Calculated properties

[r2SCAN] TiSc3Ag3Se8 in R-3m, rhombohedral: bulk modulus = 59 GPa
[r2SCAN] Ni2Ba2GeP in Cmc21, orthorhombic: bulk modulus = 62 GPa